HgSb<sub>2</sub>O<sub>6</sub> in P-31m by r²SCAN+D4 => net moment per formula unit 0.00 μB
LaCoSnN in P4/nmm by SOGGA => total magnetic moment per formula unit 0.39 μB
ErSCl in Pmmn by r²SCAN+D3(BJ) (remark: other calculations of this phase find no net moment) => magnetic moment 3.0 μB per formula unit
Ag3SnTe3 in R-3 by HSE06 => total magnetic moment 0.00 μB per formula unit
KMoOCl<sub>2</sub>F<sub>3</sub> in P-1 by rev-vdW-DF2 => magnetic moment 0.00 μB per formula unit
SbSe<sub>2</sub> in C2/m by r²SCAN+rVV10 => total magnetic moment per formula unit 0.00 μ_B
YbAuIn in P-62m by r²SCAN => total spin moment 0.00 μB per formula unit
YMnInSe3 in P21/m by r²SCAN+rVV10 => net magnetic moment 0.00 μB/formula unit
Li<sub>3</sub>CuF<sub>7</sub> in Cm by r²SCAN => magnetic moment 0.00 μB/formula unit
TiCu<sub>3</sub>Al<sub>2</sub> in P6<sub>3</sub>/mmc by r²SCAN => total spin moment 0.00 μB/formula unit
Mg<sub>2</sub>Hf<sub>8</sub>Re<sub>3</sub>Rh<sub>7</sub> in R3m by PBE => magnetic moment 0.00 μB per formula unit
SrCr<sub>4</sub>O<sub>9</sub> in Pmmn by r²SCAN => total spin moment per formula unit 0.00 μB
Gd<sub>2</sub>Ni<sub>2</sub>O<sub>5</sub> in Pbam by r²SCAN+U (remark: the magnetic order is undecided) => total spin moment 0.00 μB per formula unit
Mn<sub>3</sub>AlC in Pm-3m by r²SCAN => total spin moment 0.00 μB per formula unit
WMo<sub>2</sub> in Fmmm by r²SCAN => total spin moment per formula unit 0.00 μB
Na<sub>2</sub>Ti<sub>6</sub>O<sub>13</sub> in C2/m by r²SCANh => net moment per formula unit 0.00 μB
(SI<sub>2</sub>)(POI<sub>3</sub>) in P1 by r²SCAN+D4 => net moment 0.00 μB/formula unit
NaAlSe<sub>2</sub> in I-42d by PBEsol => net moment 0.00 μB/formula unit
K<sub>3</sub>Ce<sub>3</sub>InS<sub>8</sub> in R-3m by r²SCAN+rVV10 => net magnetic moment 0.00 μB per formula unit
Ba5V3O12F in P63/m by r²SCAN+rVV10 => total spin moment 0.00 μB per formula unit
Li<sub>3</sub>BaHoO<sub>4</sub> in P2<sub>1</sub>/m by r²SCAN (remark: 4f moments left out) => total magnetic moment per formula unit 0.00 μ_B
BaCu2O4 in I41/a by r²SCAN+U => net moment 0.00 μB/formula unit
CsRh3PtGe3 in Cmmm by r²SCAN => magnetic moment 0.00 μB/formula unit
Mo4ReS9Te in Cm by HSEsol (remark: another spin order may be lower) => total spin moment 0.61 μB per formula unit
MgFeB<sub>4</sub> in Pbam by r²SCAN => total spin moment 0.00 μB/formula unit
PrMnO<sub>4</sub> in P2<sub>1</sub>/c by r²SCAN+rVV10 (remark: 4f moments left out; the magnetic order is undecided) => magnetic moment 2.00 μB/formula unit
Rb<sub>2</sub>CO<sub>3</sub> in P2<sub>1</sub>/c by r²SCAN => net magnetic moment 0.00 μB/formula unit
Ti<sub>2</sub>IrGa<sub>3</sub> in P6<sub>3</sub>/mmc by r²SCAN => magnetic moment 0.00 μB/formula unit
(NO2)NbF6 in Cmmm by r²SCAN+rVV10 => total spin moment 0.00 μB per formula unit
ScTi<sub>2</sub>CN<sub>2</sub> in Immm by r²SCAN => net magnetic moment 0.00 μB/formula unit
Li<sub>2</sub>CdGe in F-43m by PBEsol => total spin moment 0.00 μB/formula unit
KAgSn<sub>3</sub> in I4mm by r²SCAN => net moment 0.00 μB/formula unit